Formula  Symmetry  Case  lab value  Theory  Result
MgCd2S3  Immm  -  -  r²SCAN  frequency of the lowest Γ-point optical mode (negative values denote imaginary frequencies) 82.28 cm⁻¹; mean linear expansion coefficient α at room temperature 16.78 ppm/K; thermodynamic Grüneisen parameter γth at room temperature 2.078; isobaric heat capacity at room temperature 145.02 J/(mol K); entropy at 298.15 K 203.58 J/(mol K)
roquesite (copper indium sulfide) (CuInS2)  -  -  -  PBEsol  mean linear expansion coefficient α at room temperature 6.744 ppm/K; thermodynamic Grüneisen parameter γth at room temperature 0.836; isobaric heat capacity at room temperature 91.88 J/(mol K); entropy at 298.15 K 132.48 J/(mol K)
CaYMgIn  F-43m  -  -  r²SCAN  ΔE_hull 37 meV per atom; E_coh per atom 2.96 eV per atom; DOS at the Fermi level 0.44 per eV per atom; band value of the electronic specific heat coefficient 4.12 mJ/(mol K²); density ρ 4.03 g/cc
Mg2Si  Fm-3m  -  standard entropy 75.799 J/(mol K) (298.15 K, calorimetry)  r²SCAN  vibrational entropy at 50 K 2.7 J/(mol K); vibrational entropy at 100 K 16.5 J/(mol K); vibrational entropy at 200 K 49.5 J/(mol K); vibrational entropy at 298 K 74.7 J/(mol K); vibrational entropy at 600 K 124.2 J/(mol K); vibrational entropy at 1000 K 161.7 J/(mol K)
CaZn2  P63/mmc  -  -  r²SCAN  ΔE_hull 21 meV per atom; E_coh per atom 1.97 eV per atom; DOS at the Fermi level 0.43 per eV per atom; band value of the electronic specific heat coefficient 3.06 mJ/(mol K²); density ρ 4.86 g/cc
Ti2Co2NiCuInGa  Pmm2  double counting: fixed, bands: r2scan, kelvin: 600  -  r2SCAN+DMFT at 600 K with a fixed double counting  percentage of magnetic-ion-derived states at the poorer edge of the DMFT gap Eg, reported as 0 if Eg is zero or set by a wide band 0.00 %; electronic heat capacity coefficient by DMFT 36.0 mJ/(mol K²)
MgHfPd2  Fm-3m  +3% biaxial strain in the (111) plane  -  PBEsol+DMFT  Sommerfeld parameter γ 5.620 mJ/(mol K²)
FeScTeO6  P42nm  -  -  r2SCAN+U  isochoric molar heat capacity at 50 K 14.4 J/(mol K); isochoric molar heat capacity at 100 K 55.8 J/(mol K); isochoric molar heat capacity at 200 K 125.1 J/(mol K); isochoric molar heat capacity at 298 K 164.7 J/(mol K); isochoric molar heat capacity at 600 K 206.1 J/(mol K); isochoric molar heat capacity at 1000 K 216.9 J/(mol K)
Ti2VMn2C2  I4/mmm  double counting: fixed, bands: r2scan, kelvin: 600  -  r2SCAN+DMFT at 600 K with a fixed double counting  percentage of magnetic-ion-derived states at the poorer edge of the DMFT gap Eg, reported as 0 if Eg is zero or set by a wide band 0.00 %; electronic heat capacity coefficient by DMFT 22.4 mJ/(mol K²)
MnCo  R-3m  -  -  r²SCAN  ΔE_hull 267 meV per atom; E_coh per atom 3.90 eV per atom; DOS at the Fermi level 0.77 per eV per atom; band value of the electronic specific heat coefficient 3.62 mJ/(mol K²); density ρ 7.47 g/cc
LaMg2Sb2  I4/mmm  -  -  r2SCAN+rVV10  ΔE_hull 105 meV per atom; E_coh per atom 3.44 eV per atom; DOS at the Fermi level 0.33 per eV per atom; band value of the electronic specific heat coefficient 3.85 mJ/(mol K²); density ρ 5.35 g/cc; formation energy with SOC -0.749 eV per atom
Pd4Au5Bi  C2/m  -  -  r²SCAN  ΔE_hull 95 meV per atom; E_coh per atom 3.63 eV per atom; DOS at the Fermi level 0.31 per eV per atom; band value of the electronic specific heat coefficient 7.2 mJ/(mol K²); density ρ 14.72 g/cc; formation energy with SOC -0.033 eV per atom
La2Rh3Si5  Ibam  -  -  r2SCAN, harmonic  ω_upper/ω_lower of the lowest phonon gap (r2SCAN, 1 if none) 1.06; vibrational zero-point energy at the r²SCAN level 38.3 meV per atom; r2SCAN vibrational entropy at 298 K 291 J/(mol K)
Hf4AgZn  P4/mmm  -  -  r²SCAN  ΔE_hull 0.0 meV per atom; E_coh per atom 5.12 eV per atom; DOS at the Fermi level 0.51 per eV per atom; band value of the electronic specific heat coefficient 7.20 mJ/(mol K²); density ρ 12.28 g/cc; formation energy with SOC -0.156 eV per atom
BaCo4Pt2  P-3  -  -  PET-OMat, harmonic, on a structure that the potential relaxed and DFT didn't  first phononic band gap edge ratio from a machine-learned interatomic potential (upper/lower, 1 when there is no gap) 1; zero-point vibrational energy (ZPVE) from a machine-learning interatomic potential 27.7 meV per atom; S_vib (298 K, MLIP) 255.5 J/(mol K)
WTeS  F-43m  -  -  r²SCAN  ΔE_hull 78 meV per atom; E_coh per atom 4.83 eV per atom; DOS at the Fermi level 0.68 per eV per atom; band value of the electronic specific heat coefficient 4.77 mJ/(mol K²); density ρ 8.38 g/cc; formation energy with SOC -0.431 eV per atom
Sc2NiZn  Cmmm  -  -  PBEsol+DMFT  Sommerfeld parameter γ 6.288 mJ/(mol K²)
InSn2  I4/mmm  -  -  r²SCAN  ΔE_hull 160 meV per atom; E_coh per atom 2.81 eV per atom; DOS at the Fermi level 0.46 per eV per atom; band value of the electronic specific heat coefficient 3.27 mJ/(mol K²); density ρ 7.21 g/cc; formation energy with SOC 0.164 eV per atom
Mo3Co3C  Fd-3m  -  -  r²SCAN  isochoric molar heat capacity at 50 K 35.0 J/(mol K); isochoric molar heat capacity at 100 K 89.6 J/(mol K); isochoric molar heat capacity at 200 K 135.1 J/(mol K); isochoric molar heat capacity at 298 K 152.6 J/(mol K); isochoric molar heat capacity at 600 K 168.0 J/(mol K); isochoric molar heat capacity at 1000 K 172.2 J/(mol K)
CaNbS3  Pm-3m  -  -  PBEsol+DMFT  Sommerfeld parameter γ 3.905 mJ/(mol K²)
Mo3W3Ge2  R32  1 + 1 superlattice  -  PBEsol+DMFT  Sommerfeld parameter γ 9.664 mJ/(mol K²)
AgZnAsO4  I-4  -  -  r²SCAN  isochoric molar heat capacity at 50 K 41.3 J/(mol K); isochoric molar heat capacity at 100 K 73.5 J/(mol K); isochoric molar heat capacity at 200 K 112.7 J/(mol K); isochoric molar heat capacity at 298 K 134.4 J/(mol K); isochoric molar heat capacity at 600 K 161.0 J/(mol K); isochoric molar heat capacity at 1000 K 169.4 J/(mol K)
Mg4Pt5Al  P4/mmm  -  -  r²SCAN  ΔE_hull 8 meV per atom; E_coh per atom 4.84 eV per atom; DOS at the Fermi level 0.26 per eV per atom; band value of the electronic specific heat coefficient 6.1 mJ/(mol K²); density ρ 11.96 g/cc; formation energy with SOC -0.921 eV per atom
Ti5Al4  P63/mcm  -  -  PBEsol+DMFT  Sommerfeld parameter γ 25.470 mJ/(mol K²)